DFT results

Formula, Theory, Remark, Result
hexagonal NbN(10-10)/tetragonal Cs2HgO2(001), r2SCAN+rVV10, this method failed a lab check: work of separation, work of separation 0.45 J/m²
rhombohedral Th3N4(0001)/orthorhombic Ta3N5(001), r2SCAN+rVV10, -, work of separation 2.52 J/m²; shortest distance across 1.93 Å; interface dipole 0.313 eV
rhombohedral KLaTe2(10-14)/cubic InP(110), r2SCAN+rVV10, -, work of separation 0.39 J/m²; shortest distance across 2.52 Å; interface dipole -0.89 eV
hexagonal Ti(10-10)/monoclinic GdTaO4(010), r2SCAN+rVV10, this method failed a lab check: work of separation, work of separation 2.19 J/m²
hexagonal CuScO2(11-20)/cubic Si(110), r2SCAN+rVV10, -, work of separation 1.74 J/m²; shortest distance across 1.70 Å; interface dipole -1.87 eV
tetragonal K2HgO2(110)/hexagonal CdS(10-10), r2SCAN+rVV10, -, work of separation 0.577 J/m²; shortest distance across 2.26 Å; interface dipole -1.96 eV
"cubic AlSb(110)/cubic Cu2O(110), fit 2", r2SCAN+rVV10, -, work of separation 1.27 J/m²; shortest distance across 1.79 Å; interface dipole 0.593 eV
cubic SrS(100)/tetragonal AgAlSe2(101), r2SCAN+rVV10, -, work of separation 0.508 J/m²; shortest distance across 2.28 Å; interface dipole -1.18 eV